{"formula": "VCr2Ge", "sg": "P42/mmc", "xc": "DFT-r2SCAN", "average V Bader charge [e]": 0.62, "average Cr Bader charge [e]": 0.25, "average Ge Bader charge [e]": -1.13}
{"formula": "Na2HTeSO5F3", "sg": "P2_1/c", "xc": "DFT-r2SCAN", "average Na Bader charge [e]": 0.91, "average H Bader charge [e]": 0.65, "average Te Bader charge [e]": 2.65, "average S Bader charge [e]": 4.06, "average O Bader charge [e]": -1.39, "average F Bader charge [e]": -0.75}